Simulation summary

Ca3La2Ir3O14 (C2/m) by r²SCAN (remark: has imaginary modes) → most negative vibrational frequency of the lattice -66 cm^-1
scandium(III) fluoride (Pm-3m) by r²SCAN (remark: has imaginary modes) → most negative vibrational frequency of the lattice -17 cm^-1, upper limit of the phonon spectrum 672 cm^-1, highest longitudinal-optic mode frequency at the Brillouin zone centre 672 cm^-1
ordered W0.5Mo0.5O3 (P2_1/c) by r²SCAN (remark: has imaginary modes) → most negative vibrational frequency of the lattice -353 cm^-1, upper limit of the phonon spectrum 1030 cm^-1
La5AgPb3 (P6_3/mcm) by r²SCAN (remark: has imaginary modes) → most negative vibrational frequency of the lattice -30 cm^-1, upper limit of the phonon spectrum 117 cm^-1
PbYIO6 (P-31c) by r²SCAN (remark: has imaginary modes) → most negative vibrational frequency of the lattice -37 cm^-1, upper limit of the phonon spectrum 710 cm^-1, highest longitudinal-optic mode frequency at the Brillouin zone centre 710 cm^-1
Ge2As2Te5 (P-3m1) by r2SCAN+rVV10 (remark: has imaginary modes) → most negative vibrational frequency of the lattice -81 cm^-1, upper limit of the phonon spectrum 193 cm^-1
La5Si3N9 (Cmce) by r²SCAN (remark: has imaginary modes) → most negative vibrational frequency of the lattice -15 cm^-1, upper limit of the phonon spectrum 1110 cm^-1, highest longitudinal-optic mode frequency at the Brillouin zone centre 1110 cm^-1
WMo2Te4S2 (P3m1) by r2SCAN+rVV10 (remark: has imaginary modes) → most negative vibrational frequency of the lattice -9 cm^-1
Cu2V6O15 (P-1) by r2SCAN+U (remark: has imaginary modes) → most negative vibrational frequency of the lattice -523 cm^-1
AgHfGe2O7 (C2) by r²SCAN (remark: has imaginary modes) → most negative vibrational frequency of the lattice -29 cm^-1, upper limit of the phonon spectrum 934 cm^-1, highest longitudinal-optic mode frequency at the Brillouin zone centre 930 cm^-1
SrGa2SiO6 (C2/c) by r²SCAN (remark: has imaginary modes) → most negative vibrational frequency of the lattice -36 cm^-1, upper limit of the phonon spectrum 1105 cm^-1, highest longitudinal-optic mode frequency at the Brillouin zone centre 1105 cm^-1
CuP3O8 (C2/m) by r²SCAN (remark: has imaginary modes) → most negative vibrational frequency of the lattice -99 cm^-1, upper limit of the phonon spectrum 1333 cm^-1, highest longitudinal-optic mode frequency at the Brillouin zone centre 1333 cm^-1
SrNiTi(PO4)3 (R3) by r2SCAN+U (remark: has imaginary modes) → most negative vibrational frequency of the lattice -24 cm^-1
Ba2InSbS5 (Cmc2_1) by r2SCAN+rVV10 (remark: has imaginary modes) → most negative vibrational frequency of the lattice -92 cm^-1, upper limit of the phonon spectrum 345 cm^-1, highest longitudinal-optic mode frequency at the Brillouin zone centre 344 cm^-1
Ba4As2O (I4mm) by r2SCAN+rVV10 (remark: has imaginary modes) → most negative vibrational frequency of the lattice -14 cm^-1, upper limit of the phonon spectrum 391 cm^-1, highest longitudinal-optic mode frequency at the Brillouin zone centre 302 cm^-1
keatite (silicon(IV) oxide) (P4_32_12) by r²SCAN (remark: has imaginary modes) → most negative vibrational frequency of the lattice -41 cm^-1, upper limit of the phonon spectrum 1285 cm^-1, highest longitudinal-optic mode frequency at the Brillouin zone centre 1285 cm^-1
Sr2Mg3F10 (C2/m) by r²SCAN (remark: has imaginary modes) → most negative vibrational frequency of the lattice -95 cm^-1, upper limit of the phonon spectrum 608 cm^-1, highest longitudinal-optic mode frequency at the Brillouin zone centre 608 cm^-1
La2MnSnO6 (R-3) by r2SCAN+U (remark: has imaginary modes) → most negative vibrational frequency of the lattice -33 cm^-1, upper limit of the phonon spectrum 649 cm^-1
AgGa(SO4)2 (C2/m) by r²SCAN (remark: has imaginary modes) → most negative vibrational frequency of the lattice -24 cm^-1, upper limit of the phonon spectrum 1293 cm^-1, highest longitudinal-optic mode frequency at the Brillouin zone centre 1293 cm^-1
BaBiO2(NO3) (Cm) by r²SCAN (remark: has imaginary modes) → most negative vibrational frequency of the lattice -27 cm^-1, upper limit of the phonon spectrum 1478 cm^-1, highest longitudinal-optic mode frequency at the Brillouin zone centre 1478 cm^-1
yttrium orthoscandate (P6_3/mmc) by r²SCAN (remark: has imaginary modes) → most negative vibrational frequency of the lattice -88 cm^-1, upper limit of the phonon spectrum 696 cm^-1, highest longitudinal-optic mode frequency at the Brillouin zone centre 696 cm^-1
Cs2TlTaO4 (Imm2) by r²SCAN (remark: has imaginary modes) → most negative vibrational frequency of the lattice -41 cm^-1, upper limit of the phonon spectrum 856 cm^-1